Compound  Symmetry  Case  Method  Result
α-Li2O  -  +2.4% biaxial strain in the (111) plane  PBE+D3  strain-induced change in total energy 4.936 meV per atom; mean biaxial stress (tension positive) 4.243 GPa
Mn3Cu3SiAs2  P-62m, no. 189  -  r²SCAN  magnetization M 0.00 μB per atom
TcBr4  I4/mmm, no. 139  -  HSE  calculated band gap 0.00 eV
K2CuNbSe4  Fddd, no. 70  -  r2SCAN+rVV10  mass density 4.03 g/cm³; ΔE vs. competing phases 8 meV per atom; E_coh 4.02 eV atom⁻¹